Simulation summary

formula; space group; case; functional; remark; formation energy [eV]
K2NbRuO6 (potassium niobium ruthenium oxide); #225; neutral vacancy on the Ru sublattice, 40 atoms per supercell, pure elements as reference; r²SCAN+SOC; doubtful: it includes the strain energy of another functional's geometry; 9.7
Ca2AlAsO6; #14; neutral vacancy on the O sublattice, at the O-rich extreme; r²SCAN; -; 4.3
Zr2Cu2P3 (zirconium copper phosphide); #2; neutral P-on-Cu antisite defect (4-fold site), 28 atoms per supercell, pure elements as reference; r²SCAN+SOC; doubtful: it includes the strain energy of another functional's geometry; 2.2
InGa4P4Sb; #44; neutral Ga-on-P antisite defect (next to 4 Ga), 30 atoms per supercell, pure elements as reference; r²SCAN; -; 2.3
intermetallic SrIrCuZn; #160; neutral vacancy on the Sr sublattice, 32 atoms per supercell, pure elements as reference; MACE-MPA-0 (machine-learned potential); -; 3.0
Hf3SnO8 (hafnium tin oxide); #12; neutral vacancy on the Hf sublattice (site 1 of 2), 36 atoms per supercell, pure elements as reference; r²SCAN+rVV10; -; 18.8
intermetallic Sc2IrNi3; #166; neutral vacancy on the Ni sublattice, 24 atoms per supercell, pure elements as reference; MACE-MPA-0 (machine-learned potential); -; 1.9
CaGe4O9; C2; neutral Ge vacancy, site 4c at 0.22 0.29 0.32, Ge-rich; r²SCAN; -; 9.3
In2SnGeTe4; #10; neutral Ge-on-In antisite defect (site 2 of 2), 32 atoms per supercell, pure elements as reference; OFR2; doubtful: it includes the strain energy of another functional's geometry; 0.7
Sn2Ge5Si9; P1; neutral Sn vacancy (next to 1 Ge and 3 Si), 32-atom cell, from the pure elements; HSE06; doubtful: it includes the strain energy of another functional's geometry; 2.2
In2TeS2; #109; neutral vacancy on the Te sublattice, at the Te-rich extreme; r²SCAN+rVV10; -; 1.6
BaMg4Ge3 (barium magnesium germanide); #123; neutral vacancy on the Mg sublattice, 32 atoms per supercell, pure elements as reference; r²SCAN+SOC; doubtful: it includes the strain energy of another functional's geometry; 1.4
Cu4O(PO4)2; P-1; neutral O vacancy, site 2i at 0.2 0.78 0.8, O-rich; r²SCAN; -; 2.7
HfZrSe2Te2; #164; neutral Te-on-Se antisite defect (next to 3 Hf), 48 atoms per supercell, pure elements as reference; r²SCAN+D3(BJ); -; 0.9
intermetallic La4YAu2Bi; #140; neutral vacancy on the Bi sublattice, at the Bi-rich extreme; r²SCAN+rVV10; -; 3.9
H4MnO2Cl2; #12; neutral vacancy on the H sublattice, 36 atoms per supercell, pure elements as reference; r²SCAN; not the ground state; 1.7